Computed values

CsK2Bi2Br9 (space group P321); r2SCAN+rVV10 shifted to the HSE06 gap; ordinary-ray index of refraction at a wavelength of 589 nm 2.18; refractive index along the c axis at 589 nm 2.21
LiGaGe (space group P63mc); r²SCAN; elastic constant C11 135 GPa; elastic constant C12 44.5 GPa; elastic constant C13 15.2 GPa; elastic constant C33 131 GPa; elastic constant C44 44.3 GPa
triclinic Hf7O16Zr (space group P-1), N dopant on an O site, atomic position 2i: 0.39, 0.85, 0.98; r2SCAN with HSE06 band edges (remark: further charges may be stable); zero-phonon line for electron capture in charge state 0 4.12 eV; Franck-Condon shift d_FC for capture of an electron by a center of charge 0 1.27 eV; average vibrational quantum for electron capture by a centre of charge 0 53 meV; lower-bound Huang-Rhys factor for capture of an electron by the defect with charge 0 24.0; luminescence peak if a centre of charge 0 captures an electron radiatively 2.84 eV
MnCu5As (space group P4/mmm), at 10 GPa; r²SCAN; (V − V_0)/V_0 -6.774 %